Computed values

SrMg2N2(10-11)/Ba2OTe(001) by r2SCAN+rVV10 with HSE06 band edges -> E_v(SrMg2N2) - E_v(Ba2OTe) 1.00 eV, E_c(SrMg2N2) - E_c(Ba2OTe) 1.53 eV
SrCaSi(001)/SrCO3(100) by r2SCAN+rVV10 with HSE06 band edges -> E_v(SrCaSi) - E_v(SrCO3) 4.50 eV, E_c(SrCaSi) - E_c(SrCO3) -1.06 eV
cubic CdS(110)/MoSe2(0001) by r2SCAN+rVV10 with HSE06 band edges -> E_v(CdS) - E_v(MoSe2) -1.05 eV, E_c(CdS) - E_c(MoSe2) -0.344 eV
Fm-3m BaO(100) on Pnma Sb2S3(100) by r2SCAN+rVV10 with HSE06 band edges -> E_v(BaO) - E_v(Sb2S3) 1.01 eV, E_c(BaO) - E_c(Sb2S3) 2.45 eV
Na3P(0001)/Ge2Sb2Te5(0001) by r2SCAN+rVV10 with HSE06 band edges -> E_v(Na3P) - E_v(Ge2Sb2Te5) 0.0984 eV, E_c(Na3P) - E_c(Ge2Sb2Te5) 0.923 eV
SiO2(001) [I-42d]/GdVO4(110) by r2SCAN+rVV10 with HSE06 band edges (remark: 4f levels left out) -> E_v(SiO2) - E_v(GdVO4) 0.02 eV, E_c(SiO2) - E_c(GdVO4) 3.39 eV
BaSi2O5(100)/MoSe2(0001) by r2SCAN+rVV10 with HSE06 band edges -> E_v(BaSi2O5) - E_v(MoSe2) -0.70 eV, E_c(BaSi2O5) - E_c(MoSe2) 4.57 eV
LiF(100)/AlP(100) by r2SCAN+rVV10 with HSE06 band edges -> E_v(LiF) - E_v(AlP) -5.56 eV, E_c(LiF) - E_c(AlP) 4.02 eV
ZnSe(110)/CaCd2Sb2(0001) by r2SCAN+rVV10 with HSE06 band edges -> E_v(ZnSe) - E_v(CaCd2Sb2) -1.69 eV, E_c(ZnSe) - E_c(CaCd2Sb2) 0.0717 eV
Rb2TeCl6(111)/YPO4(100) by r2SCAN+rVV10 with HSE06 band edges -> E_v(Rb2TeCl6) - E_v(YPO4) 0.78 eV, E_c(Rb2TeCl6) - E_c(YPO4) -4.01 eV
Si3Ge(110) [diamond structure (100)]/Si(100), fit 2 by r2SCAN+rVV10 with dielectric-dependent hybrid r2SCAN band edges (remark: not checked against measurements) -> E_v(Si3Ge) - E_v(Si) 0.24 eV, E_c(Si3Ge) - E_c(Si) -0.07 eV [experiment: the interface of Si with Si0.75Ge0.25: conduction band offset = 0 eV (in size, film, strained, on unstrained Si (y = 0), error 60 meV, in situ x-ray photoemission); the interface of Si0.75Ge0.25 with Si: valence band offset = 0.13 eV (Si0.75Ge0.25's edge is the higher)]
PbZrO3(011)/MgTe2O5(010) by r2SCAN+rVV10 with HSE06 band edges -> E_v(PbZrO3) - E_v(MgTe2O5) -0.57 eV, E_c(PbZrO3) - E_c(MgTe2O5) -0.30 eV
SnO(001)/Si(110), fit 3 by r2SCAN+rVV10 with HSE06 band edges -> E_v(SnO) - E_v(Si) 0.278 eV, E_c(SnO) - E_c(Si) -0.595 eV
WS2(0001)/SnSb2Te4(0001) by r2SCAN+rVV10 with HSE06 band edges -> E_v(WS2) - E_v(SnSb2Te4) -0.786 eV, E_c(WS2) - E_c(SnSb2Te4) 0.500 eV
NiO(100)/InGaAs2(001) [zincblende (100)] by r2SCAN+rVV10 with HSE06 band edges -> E_v(NiO) - E_v(InGaAs2) -1.93 eV, E_c(NiO) - E_c(InGaAs2) 2.13 eV
Na2O(111)/CaMoO4(112) by r2SCAN+rVV10 with HSE06 band edges -> E_v(Na2O) - E_v(CaMoO4) 3.62 eV, E_c(Na2O) - E_c(CaMoO4) 2.39 eV
TeO2(101)/HgCdTe2(001) [zincblende (100)] by r2SCAN+rVV10 with HSE06 band edges -> E_v(TeO2) - E_v(HgCdTe2) -1.86 eV, E_c(TeO2) - E_c(HgCdTe2) 1.83 eV
DyCl3(001)/AlNbO4(001) by r2SCAN+rVV10 with HSE06 band edges (remark: 4f levels left out) -> E_v(DyCl3) - E_v(AlNbO4) -0.89 eV, E_c(DyCl3) - E_c(AlNbO4) -1.22 eV
BiInO3(010)/MgB7(010) by r2SCAN+rVV10 with HSE06 band edges -> E_v(BiInO3) - E_v(MgB7) -2.31 eV, E_c(BiInO3) - E_c(MgB7) -0.623 eV
I4/mcm Ba3SiO5(001) on I4/mmm Ba2HfS4(001) by r2SCAN+rVV10 with HSE06 band edges -> E_v(Ba3SiO5) - E_v(Ba2HfS4) 0.328 eV, E_c(Ba3SiO5) - E_c(Ba2HfS4) 3.64 eV
CaO(100)/Y3Al5O12(110) by r2SCAN+rVV10 with HSE06 band edges -> E_v(CaO) - E_v(Y3Al5O12) 1.11 eV, E_c(CaO) - E_c(Y3Al5O12) 0.177 eV
Al4C3(0001)/P(010) by r2SCAN+rVV10 with HSE06 band edges -> E_v(Al4C3) - E_v(P) -0.391 eV, E_c(Al4C3) - E_c(P) 1.36 eV
AgAlSe2(110)/CdGeAs2(110) by HSE06 hybrid DFT (remark: not checked against measurements) -> E_v(AgAlSe2) - E_v(CdGeAs2) -1.04 eV, E_c(AgAlSe2) - E_c(CdGeAs2) 0.81 eV
Sm2O2Te(102)/Ge2As2Te5(0001) by r2SCAN+rVV10 with HSE06 band edges (remark: 4f levels left out) -> E_v(Sm2O2Te) - E_v(Ge2As2Te5) 0.26 eV, E_c(Sm2O2Te) - E_c(Ge2As2Te5) 1.84 eV
PbSe(110)/Ta3N5(001) by r2SCAN+rVV10 with HSE06 band edges -> E_v(PbSe) - E_v(Ta3N5) 0.846 eV
P-3m1 La2O3(01-11) on R-3m GaGeTe(0001), fit 2 by r2SCAN+rVV10 with HSE06 band edges -> E_v(La2O3) - E_v(GaGeTe) -1.38 eV, E_c(La2O3) - E_c(GaGeTe) 3.09 eV
KF(100)/Bi2TeO6(010) by r2SCAN+rVV10 with HSE06 band edges -> E_v(KF) - E_v(Bi2TeO6) -2.42 eV, E_c(KF) - E_c(Bi2TeO6) 3.02 eV
DyCl3(001)/Ta3N5(023) by r2SCAN+rVV10 with HSE06 band edges (remark: 4f levels left out) -> E_v(DyCl3) - E_v(Ta3N5) -1.09 eV, E_c(DyCl3) - E_c(Ta3N5) 1.46 eV
P-3m1 HfS2(0001) on P63/mmc BN(0001) by r2SCAN+rVV10 with HSE06 band edges -> E_v(HfS2) - E_v(BN) -0.13 eV, E_c(HfS2) - E_c(BN) -3.80 eV
GaAs(110)/rhombohedral BaTiO3(11-20), fit 2 by r2SCAN+rVV10 with HSE06 band edges -> E_v(GaAs) - E_v(BaTiO3) 2.32 eV, E_c(GaAs) - E_c(BaTiO3) -0.0382 eV
CaCd2As2(10-11)/KDyS2(10-14) by r2SCAN+rVV10 with HSE06 band edges (remark: 4f levels left out) -> E_v(CaCd2As2) - E_v(KDyS2) 1.94 eV, E_c(CaCd2As2) - E_c(KDyS2) -0.31 eV
KErTe2(10-14)/CuInS2(101) by r2SCAN+rVV10 with HSE06 band edges (remark: 4f levels left out) -> E_v(KErTe2) - E_v(CuInS2) 0.159 eV, E_c(KErTe2) - E_c(CuInS2) 0.617 eV